DFT results

When GeLi<sub>4</sub>O<sub>4</sub> (Cmcm, No. 63) (at a temperature of 300 K) is calculated with r2SCAN, the lattice thermal conductivity within one 100 nm grain (a) is 6.8 W/(m K), the lattice thermal conductivity within one 100 nm grain (b) is 5.9 W/(m K) and the lattice thermal conductivity within one 100 nm grain (c) is 8.3 W/(m K).